compound, symmetry, case, theory, result
Bi3GaS6, Cmc21, -, r2SCAN and r2SCAN+rVV10, largest linear electro-optic coefficient 10.2 pm/V; (n³r)_max 363 pm/V; max. EO figure of merit n³r/ε_r (ε_r parallel to the field) 5.81 pm/V
rooseveltite (BiAsO4), -, conduction-band electrons, r2SCAN + spin-orbit coupling, "S (900 K, doping 1e+18 cm⁻³) -718 μV K⁻¹; S (900 K, doping 1e+19 cm⁻³) -520 μV K⁻¹; S (900 K, doping 1e+20 cm⁻³) -323 μV K⁻¹; S (900 K, doping 1e+21 cm⁻³) -136 μV K⁻¹"
SbSe2, P-3m1, -, r2SCAN+rVV10, bulk elastic modulus 32 GPa
SrRhBi, P2_1/m, -, r2SCAN+rVV10, V/N 29 Å3/atom